{"formula": "B₃PSb₂", "sg": "Cmc2₁", "xc": "LDA", "remark": "doubtful: it includes the strain energy of another functional's geometry", "formation enthalpy [eV per atom]": 0.13}
{"formula": "Ba₃Cu₂Sb₄Zn₂", "sg": "P-3m1", "xc": "r2SCAN+rVV10", "computed SOC-corrected band gap [eV]": 0.00}
{"formula": "AuK₅Sb₂", "sg": "R-3m", "xc": "r2SCAN+rVV10", "average partial charge on potassium by Bader partitioning [e]": 0.73, "average partial charge on gold by Bader partitioning [e]": -0.91, "average partial charge on antimony by Bader partitioning [e]": -1.37}
{"formula": "TmNbO₄ (thulium niobate)", "sg": "C2/c", "case": "negative charge carriers (e⁻)", "xc": "r2SCAN + SOC", "Seebeck coefficient S at T = 900 K and doping concentration 1e+18 cm⁻³ [μV K⁻¹]": -823, "Seebeck coefficient S at T = 900 K and doping concentration 1e+19 cm⁻³ [μV K⁻¹]": -624, "Seebeck coefficient S at T = 900 K and doping concentration 1e+20 cm⁻³ [μV K⁻¹]": -427, "Seebeck coefficient S at T = 900 K and doping concentration 1e+21 cm⁻³ [μV K⁻¹]": -232}
{"formula": "ZnScInS4", "sg": "Imma", "xc": "r²SCAN", "maximum polar-mode LO frequency ω_LO [1/cm]": 386}
{"formula": "(01-1) CuLaO₈W₂ surface", "sg": "P-1", "xc": "r²SCAN", "specific surface energy [J m⁻²]": 0.53}
{"formula": "BaO₆Te₂", "sg": "Cmcm", "case": "negative charge carriers (e⁻)", "xc": "HSE06 + SOC", "maximum power factor divided by relaxation time at 300 K [×10¹⁰ W/(m K² s)]": 4.9, "maximum power factor divided by relaxation time at 600 K [×10¹⁰ W/(m K² s)]": 14, "maximum power factor divided by relaxation time at 900 K [×10¹⁰ W/(m K² s)]": 23}
{"formula": "C₂Hf₄InZn", "sg": "P-6m2", "xc": "r²SCAN", "intensity reflection coefficient at 450 nm [%]": 41, "intensity reflection coefficient at 550 nm [%]": 39, "intensity reflection coefficient at 633 nm [%]": 48, "intensity reflection coefficient at 650 nm [%]": 50}
{"formula": "MnNbTa", "sg": "Imma", "xc": "r²SCAN", "remark": "doubtful", "formation enthalpy [eV per atom]": 0.06}
{"formula": "Pm-3m CoGa(110) on F-43m InP(110)", "xc": "r2SCAN+rVV10", "shortest interatomic distance across the interface [Å]": 2.22, "interfacial dipole [eV]": 0.80}
{"formula": "Pt7Cu on AlSb(110)", "xc": "r²SCAN", "interface energy [J m⁻²]": -2.42}
{"formula": "O₂₀V₅W₃", "sg": "P1", "xc": "r2SCAN+U and HSE06", "remark": "signs depend on the cell's orientation", "piezoelectric matrix element e31 (stress-charge form) [C m⁻²]": -0.17, "piezoelectric matrix element e32 (stress-charge form) [C m⁻²]": 0.25, "piezoelectric matrix element e33 (stress-charge form) [C m⁻²]": 0.42, "piezoelectric matrix element e34 (stress-charge form) [C m⁻²]": -0.04, "piezoelectric matrix element e35 (stress-charge form) [C m⁻²]": -0.02, "piezoelectric matrix element e36 (stress-charge form) [C m⁻²]": 0.02}
{"formula": "MnPt₃", "sg": "I4/mmm", "xc": "r²SCAN", "volume scaling exponent of the magnetic moment": 0.42, "bulk modulus [GPa]": 223}
{"formula": "Al₃BaZn", "sg": "I4mm", "xc": "PBEsol", "bulk elastic modulus [GPa]": 57}
{"formula": "SeSn₄Te₃", "sg": "Cmmm", "xc": "r2SCAN+rVV10", "small-sphere absorption in water over the 400–700 nm range [μm²/μm³]": 8.2, "small-sphere absorption in water over the 700–1350 nm range [μm²/μm³]": 1.7}
{"formula": "CaFeO₅Ta", "sg": "C2/c", "xc": "r2SCAN+U", "remark": "elastically unstable", "elastic modulus c46 [GPa]": 49.6}